Computed values

Si3Ge in #115 by GGA-PBEsol -> volume of the conventional unit cell 82.57 Å³, number of formula units Z 1, volume per atom 20.64 Å³
ZnCo2B in #12 by r²SCAN -> volume of the conventional unit cell 158.2 Å³, number of formula units Z 4
W2Ta2CN3 in #156 by r²SCAN -> unit-cell volume (Z = 1) 84.60 Å³
NiIrTi2Si2 in #31 by MACE-MPA-0 (machine-learned potential) -> unit cell volume (12 atoms) 168.7 Å³
ScBi2S4Cl in #12 by GGA-PBEsol -> unit-cell volume 355.3 Å³, number of formula units Z 2, volume per atom 22.21 Å³
Ir4Ti5 in #164 by r²SCAN -> volume of the conventional unit cell (9 atoms) 135.1 Å³
Sr3Ca2Bi2O2 in P-4m2 by r²SCAN -> unit cell volume (Z = 1) 243.5 Å³, volume per atom 27.06 Å³
Ti4VSiSb2 in I4/mcm by r²SCAN -> volume of the unit cell (32 atoms) 541.1 Å³
La17ScZn17GeSi18 in Pm by r²SCAN -> cell volume V (54 atoms) 1204 Å³, volume per atom 22.29 Å³
SiSSe in #46 by r2SCAN+rVV10 (remark: doubtful: it relaxed to a cell whose proportions differ from the given one's by over 8%) -> conventional cell volume (12 atoms) 317.1 Å³
PdRbO6Br in #149 by r²SCAN -> volume of the conventional unit cell 138.6 Å³, number of atoms in the cell 9
YGe2 in #191 by DFT-LDA -> unit-cell volume (Z = 1) 60.75 Å³
AlScYN3 in #156 by GGA-PBE -> unit cell volume (Z = 1) 69.33 Å³, volume per atom 11.56 Å³
AuInP2 in #160 by PET-OMAD-S (machine-learned potential) -> volume of the unit cell (hexagonal axes) 273.3 Å³, number of atoms in the cell 12
Bi2NiCoIn2 in #160 by GGA-PBEsol -> unit cell volume (hexagonal axes) 376.2 Å³, number of formula units Z 3
AuRhLa2 in #11 by r²SCAN -> conventional cell volume 207.9 Å³, number of atoms in the cell 8, volume per atom 25.99 Å³